According to MACE-MPA-0 (machine-learned potential), Ta3WO8 [C2/m] (remark: doubtful: it relaxed to a cell whose proportions differ from the given one's by over 8%) has a volume of the conventional unit cell of 292.9 Å³ and a number of formula units Z of 2.

According to PET-OMAD-S (machine-learned potential), PbTiSe3 [P4mm] (remark: doubtful: it relaxed to a cell whose proportions differ from the given one's by over 8%) has a volume of the conventional unit cell of 131.1 Å³ and a number of formula units Z of 1.

At the r²SCAN level, Sc2Ti2Sn2O [I4/mmm] shows a volume of the conventional unit cell (Z = 2) of 257.2 Å³.

According to HSE06, Lu5Se4S [I4/mmm] has a volume of the conventional unit cell of 435.8 Å³ and a number of formula units Z of 2.

At the PBE+D3(BJ) level, BaCuSnO4 [I4mm] shows a volume of the conventional unit cell (Z = 2) of 198.9 Å³.

According to LDA, HfPtGe2 [P4/nmm] has a volume of the conventional unit cell of 131.4 Å³ and a number of formula units Z of 2.

At the HSE06 level, wurtzite-stannite Cu2CdGeS4 [Pmn21] shows a volume of the conventional unit cell (Z = 2) of 322.4 Å³ and a volume per atom of 20.15 Å³.

At the r²SCAN level, La2Ni4GaAs3 [P-4m2] shows a volume of the conventional unit cell (10 atoms) of 169.2 Å³.